## Cu3PSe2S2 in Pmn21, electrons
r2SCAN with spin–orbit coupling results
remark: The undoped crystal's own electrons and holes change the coefficient by 10 μV/K or more up to 10¹⁹ per cm³ at 900 K, and the second set's often at heavier doping and lower temperature too. Those values hang on the gap, and on giving electrons and holes the same relaxation time. r2SCAN usually makes a gap too narrow. HSE06 gives these bands a gap of 1.56 eV
maximum PF/τ at 300 K: 16 ×10¹⁰ W/(m K² s)
maximum PF/τ at 600 K: 34 ×10¹⁰ W/(m K² s)
maximum PF/τ at 900 K: 45 ×10¹⁰ W/(m K² s)

## AlB$_6$O$_{18}$ScSr$_6$ in #148, hole carriers
HSE06 with spin–orbit coupling results
remark: The holes are so heavy that they may hop rather than move in bands, which the calculation assumes
maximum PF/τ at 300 K: 4.5 ×10¹⁰ W/(m K² s)
maximum PF/τ at 600 K: 4.9 ×10¹⁰ W/(m K² s)
maximum PF/τ at 900 K: 4.7 ×10¹⁰ W/(m K² s)

## barium yttrium oxide in #63, hole carriers
r2SCAN with spin–orbit coupling results
maximum PF/τ at 300 K: 22 ×10¹⁰ W/(m K² s)
maximum PF/τ at 600 K: 31 ×10¹⁰ W/(m K² s)
maximum PF/τ at 900 K: 31 ×10¹⁰ W/(m K² s)

## BaInO$_5$Ta in #15, hole carriers
HSE06 with spin–orbit coupling results
maximum PF/τ at 300 K: 11 ×10¹⁰ W/(m K² s)
maximum PF/τ at 600 K: 17 ×10¹⁰ W/(m K² s)
maximum PF/τ at 900 K: 19 ×10¹⁰ W/(m K² s)

## lead(IV) sulfide in #205, hole carriers
HSE06 with spin–orbit coupling results
(PF/τ)_max (300 K, abs(S) ≥ 100 μV/K): 5.3 ×10¹⁰ W/(m K² s)

## Cs$_3$H$_5$Pd in #127, hole carriers
r2SCAN with spin–orbit coupling results
maximum PF/τ at 300 K: 3.5 ×10¹⁰ W/(m K² s)
maximum PF/τ at 600 K: 9.3 ×10¹⁰ W/(m K² s)
maximum PF/τ at 900 K: 16 ×10¹⁰ W/(m K² s)

## praseodymium pentaphosphide in #11, hole carriers
r2SCAN with spin–orbit coupling results
remark: The undoped crystal's own electrons and holes change the coefficient by 10 μV/K or more up to 10¹⁸ per cm³ at 300 K, up to 10²⁰ at 600 K and up to 10²⁰ at 900 K, and the second set's often at heavier doping and lower temperature too. Those values, of which some even have their sign reversed, hang on the gap, and on giving electrons and holes the same relaxation time. r2SCAN usually makes a gap too narrow. In the DFT code and without spin-orbit coupling, HSE06 gives these bands a gap of 0.53 eV
maximum PF/τ at 300 K: 6.1 ×10¹⁰ W/(m K² s)
maximum PF/τ at 600 K: 19 ×10¹⁰ W/(m K² s)
maximum PF/τ at 900 K: 30 ×10¹⁰ W/(m K² s)

## B$_2$C$_2$Sr in #140, conduction electrons
HSE06 with spin–orbit coupling results
maximum PF/τ at 300 K: 6.9 ×10¹⁰ W/(m K² s)
maximum PF/τ at 600 K: 23 ×10¹⁰ W/(m K² s)
maximum PF/τ at 900 K: 53 ×10¹⁰ W/(m K² s)

## BiO$_4$Y in #14, conduction electrons
r2SCAN with spin–orbit coupling results
maximum PF/τ at 300 K: 2.6 ×10¹⁰ W/(m K² s)
maximum PF/τ at 600 K: 6.8 ×10¹⁰ W/(m K² s)
maximum PF/τ at 900 K: 12 ×10¹⁰ W/(m K² s)

## strontium pyroniobate in #12, hole carriers
HSE06 with spin–orbit coupling results
maximum PF/τ at 300 K: 8.8 ×10¹⁰ W/(m K² s)
maximum PF/τ at 600 K: 18 ×10¹⁰ W/(m K² s)
maximum PF/τ at 900 K: 23 ×10¹⁰ W/(m K² s)

## C$_6$H$_4$Cu$_2$N$_4$S$_2$ in #14, conduction electrons
r2SCAN with spin–orbit coupling results
remark: The undoped crystal's own electrons and holes change the coefficient by 10 μV/K or more up to 10¹⁹ per cm³ at 900 K, and the second set's often at heavier doping and lower temperature too. Those values, of which some even have their sign reversed, hang on the gap, and on giving electrons and holes the same relaxation time. r2SCAN usually makes a gap too narrow. HSE06 gives these bands a gap of 2.05 eV; The electrons are so heavy that they may hop rather than move in bands, which the calculation assumes
maximum PF/τ at 300 K: 9.5 ×10¹⁰ W/(m K² s)
maximum PF/τ at 600 K: 9.8 ×10¹⁰ W/(m K² s)
maximum PF/τ at 900 K: 8.2 ×10¹⁰ W/(m K² s)

## Ba3B6O11F2 in P21, holes
HSE06 with spin–orbit coupling results
remark: The holes are so heavy that they may hop rather than move in bands, which the calculation assumes
maximum PF/τ at 300 K: 2.7 ×10¹⁰ W/(m K² s)
maximum PF/τ at 600 K: 2.0 ×10¹⁰ W/(m K² s)
maximum PF/τ at 900 K: 1.6 ×10¹⁰ W/(m K² s)

## Mg2ZnS3 in Cc, holes
HSE06 with spin–orbit coupling results
maximum PF/τ at 300 K: 22 ×10¹⁰ W/(m K² s)
maximum PF/τ at 600 K: 52 ×10¹⁰ W/(m K² s)
maximum PF/τ at 900 K: 71 ×10¹⁰ W/(m K² s)

## aurous sulfide in #224, conduction electrons
r2SCAN with spin–orbit coupling results
(PF/τ)_max (300 K, abs(S) ≥ 100 μV/K): 16 ×10¹⁰ W/(m K² s)

## Bi$_3$LaMg$_3$ in #148, hole carriers
r2SCAN with spin–orbit coupling results
remark: The undoped crystal's own electrons and holes change the coefficient by 10 μV/K or more up to 10¹⁸ per cm³ at 600 K and up to 10¹⁹ at 900 K, and the second set's often at heavier doping and lower temperature too. Those values hang on the gap, and on giving electrons and holes the same relaxation time. r2SCAN usually makes a gap too narrow. HSE06 gives these bands a gap of 0.48 eV
maximum PF/τ at 300 K: 5.1 ×10¹⁰ W/(m K² s)
maximum PF/τ at 600 K: 13 ×10¹⁰ W/(m K² s)
maximum PF/τ at 900 K: 23 ×10¹⁰ W/(m K² s)

## Cu2ZnSnS4 in Pmn21, holes
HSE06 with spin–orbit coupling results
(PF/τ)_max (300 K, abs(S) ≥ 100 μV/K): 7.4 ×10¹⁰ W/(m K² s)